First-principles data

Q: What does a learned potential give for amorphous Sr<sub>0.51</sub>Si<sub>0.49</sub>O<sub>1.011</sub>N<sub>0.319</sub>?
A: The density (d) is 3.731 g cm⁻³, the number density (ρ<sub>N</sub>) is 66.193 atoms/nm³ and the average cation coordination number is 5.464.

Q: What does r2SCAN+rVV10 give for amorphous Si<sub>29</sub>Ge<sub>21</sub>Se<sub>39</sub>Te<sub>11</sub> (remark: a learned potential made the glass)?
A: The mass per unit volume is 3.988 g cm⁻³, the elastic modulus is 29.429 GPa, the ⟨CN⟩ is 2.973, the average bond length d<sub>avg</sub> is 2.414 Å and the ΔE<sub>f</sub> is -0.154 eV atom⁻¹.

Task: estimate the a learned potential result for amorphous Al68Si27Y5 oxide.
Answer: density (d) 2.855 g cm⁻³, number density (ρ<sub>N</sub>) 80.154 atoms/nm³ and average cation coordination number 4.394

Q: What does r2SCAN+rVV10 give for amorphous Hf50La50 oxide (remark: a learned potential made the glass)?
A: The mass per unit volume is 7.731 g cm⁻³, the elastic modulus is 109.445 GPa, the average cation coordination number is 6.593, the average bond length d<sub>avg</sub> is 2.308 Å and the ΔE<sub>f</sub> is -3.770 eV atom⁻¹.

Q: What does r²SCAN give for CaTh<sub>3</sub>N<sub>4</sub> (Pm-3m, #221)?
A: The crystal density is 9.78 g cm⁻³, the energy above the lowest-energy combination of other phases is 16 meV atom⁻¹, the cohesive energy (E<sub>coh</sub>) is 6.55 eV atom⁻¹ and the D(E<sub>F</sub>) is 0.24 per eV per atom.

Task: estimate the r²SCAN result for BiAl2S4 (P4/nnc).
Answer: crystal density 3.75 g cm⁻³, energy above the lowest-energy combination of other phases -41 meV atom⁻¹ and cohesive energy (E<sub>coh</sub>) 4.07 eV atom⁻¹

Q: What does r²SCAN give for Zr6IrGa2 (P-62m)?
A: The crystal density is 7.91 g cm⁻³, the energy above the lowest-energy combination of other phases is 31 meV atom⁻¹, the cohesive energy (E<sub>coh</sub>) is 5.79 eV atom⁻¹ and the D(E<sub>F</sub>) is 1.13 per eV per atom.

Q: What does r2SCAN+rVV10 give for amorphous Al<sub>0.88</sub>Si<sub>0.12</sub>O<sub>1.213</sub>N<sub>0.231</sub> (remark: a learned potential made the glass)?
A: The volumetric mass density is 3.05 g cm⁻³.

Q: What does r²SCAN give for HfNbV<sub>4</sub> (F-43m, #216)?
A: The crystal density is 8.43 g cm⁻³.

Q: What does r2SCAN+rVV10 give for amorphous Al51Si39K10 oxide (remark: a learned potential made the glass)?
A: The mass per unit volume is 2.523 g cm⁻³, the elastic modulus is 80.435 GPa, the average cation coordination number is 4.443, the average bond length d<sub>avg</sub> is 1.922 Å and the ΔE<sub>f</sub> is -3.044 eV atom⁻¹.

Q: What does r²SCAN give for MoNi<sub>5</sub> (P-62m, #189)?
A: The crystal density is 9.64 g cm⁻³, the energy above the lowest-energy combination of other phases is 44 meV atom⁻¹, the cohesive energy (E<sub>coh</sub>) is 4.81 eV atom⁻¹ and the D(E<sub>F</sub>) is 1.09 per eV per atom.

Q: What does r²SCAN give for Pd<sub>3</sub>CuAgSb (Pmma, #51) (2 + 2 superlattice)?
A: The crystal density is 10.73 g cm⁻³, the mean NN distance is 2.712 Å, the lattice constant a is 12.25 Å, the b is 3.756 Å, the unit-cell parameter c is 8.239 Å and the average distance from Ag to its 12 nearest neighbors is 2.854 Å.

Q: What does r²SCAN give for corundum-type Mg<sub>4</sub>Nb<sub>2</sub>O<sub>9</sub>?
A: The crystal density is 4.39 g cm⁻³, the energy above the lowest-energy combination of other phases is -16 meV atom⁻¹ and the cohesive energy (E<sub>coh</sub>) is 6.02 eV atom⁻¹.

Q: What does r2SCAN+rVV10 give for amorphous 36.1Ta<sub>2</sub>O<sub>5</sub>-32.7WO<sub>3</sub>-31.3SiO<sub>2</sub> (mol%) (remark: a learned potential made the glass)?
A: The mass per unit volume is 5.752 g cm⁻³, the elastic modulus is 66.878 GPa, the average cation coordination number is 5.058, the average bond length d<sub>avg</sub> is 1.863 Å and the ΔE<sub>f</sub> is -2.767 eV atom⁻¹.

Task: estimate the r²SCAN result for LaCrOTe<sub>2</sub> (Pnma, #62).
Answer: crystal density 6.63 g cm⁻³, energy above the lowest-energy combination of other phases 19 meV atom⁻¹ and cohesive energy (E<sub>coh</sub>) 4.82 eV atom⁻¹

Q: What does r²SCAN give for Tb<sub>3</sub>Ni<sub>2</sub>Ga<sub>9</sub> (Immm, #71)?
A: The crystal density is 8.35 g cm⁻³, the energy above the lowest-energy combination of other phases is 27 meV atom⁻¹ and the D(E<sub>F</sub>) is 0.31 per eV per atom.